Calculated properties

Formula & Symmetry & Case & Theory & Remark & Result \\
\hline
LaSiAl$_3$ & I4mm & - & PBEsol+D3(BJ) & - & density of states within about 0.2 eV of the Fermi energy 0.409 states/eV per atom \\
VCu & Cmmm & fixed VIr cell & r2SCAN & - & density of states within about 0.2 eV of the Fermi energy 1.322 states/eV per atom; ⟨v$_F$⟩ 1.815 10⁵ m/s \\
Ga & R-3m & - & LDA & - & density of states within about 0.2 eV of the Fermi energy 0.433 states/eV per atom \\
Zr2P2O & C2/m & - & r2SCAN & - & density of states within about 0.2 eV of the Fermi energy 0.147 states/eV per atom \\
Au$_6$In$_2$Sb & C2/m & - & PBEsol & - & density of states within about 0.2 eV of the Fermi energy 0.346 states/eV per atom \\
BaScSi & P4/nmm & (100)-oriented surface, t$_{film}$ = 11.9 Å & LDA & - & density of states within about 0.2 eV of the Fermi energy 1.120 states/eV per atom \\
Ti3Pd4 & I4/mmm & - & vdW-DF-cx & - & density of states within about 0.2 eV of the Fermi energy 0.957 states/eV per atom \\
Mn3AlB4 & Pmmm & +2% biaxial strain in the (001) plane & PBEsol & - & density of states within about 0.2 eV of the Fermi energy 0.513 states/eV per atom; DOS spin polarization near E$_F$ 30.47 %; largest local spin magnetic moment μ$_{spin}$ 1.655 μ_B; MAE (positive for easy axis) 0.015 meV/atom; magnetocrystalline anisotropy energy density (positive for an easy axis) 0.289 MJ/m³; orbital moment m$_{orb}$ of the most strongly magnetic element -0.006 μ_B \\
MoCoGe & Pnma & (001)-oriented surface, t$_{film}$ = 10.4 Å & r2SCAN & - & density of states within about 0.2 eV of the Fermi energy 0.853 states/eV per atom \\
Ba$_2$In$_5$Al$_3$ & P$\bar{4}$m2 & at 0.5 GPa & r2SCAN & doubtful & density of states within about 0.2 eV of the Fermi energy 0.261 states/eV per atom \\
Zr$_2$TaVN$_4$ & P3m1 & - & r2SCAN & doubtful: the average over energy may be far from the value at the Fermi level itself, and can even change the other way & density of states within about 0.2 eV of the Fermi energy 0.396 states/eV per atom \\
Sc$_2$WC$_2$ & C2/c & - & N12 & - & density of states within about 0.2 eV of the Fermi energy 0.457 states/eV per atom \\